Computed values

compound; symmetry; system; method; remark; calculated minimum direct energy gap [eV]; experiment
ordered Mg₀.₄Zn₀.₆O; I4̄m2; at 6 gigapascals; HSE06; -; 3.236; Mg0.4Zn0.6O (alloy, wurtzite, P63mc): optical gap 4.35 eV (film, 298 K, direct-gap plot, excitonic edge, barrier layer, optical transmittance)
Ga₂GeSe; I4̄2d; at 8 gigapascals; HSE06; -; 1.825; -
C; Fd3̄m; -; HSE06; -; 7.003; smallest direct gap 7.4 eV (diamond, 300 K)
MgHgZnS3; P3m1; -; PBE0; -; 2.524; -
SnGeO₃; R3̄; under uniaxial strain of +2% in the [112̄0] direction; PBEsol0; -; 4.503; -
MgCdHg₂Te₄; P3m1; -; PBEsol0; doubtful: differences from other cells or methods may come from unequal k-meshes, smearings or other settings; 1.206; -
tetragonal rutile SnO₂; -; (110) in-plane biaxial strain of +1.2%; GLLB-SC; -; 2.809; SnO2 (P42/mnm): band gap 3.6 eV (n-type)
ZnIn₂SnN₄; I4̄; in the ZnGa₂SnN₄ lattice; HSE06; -; 1.331; -
NaInO₂; R3̄m; -; LDA; -; 2.180; band gap 3.9 eV (powder)
CaLa2ZrO6; R3; -; HSE06; -; 6.206; -
AlHBr; Immm; -; HISS; -; 1.374; -
CsBrF₆; R3̄m; +2.25% (112̄0) biaxial strain, out-of-plane dimension fixed; HSE06; -; 5.355; -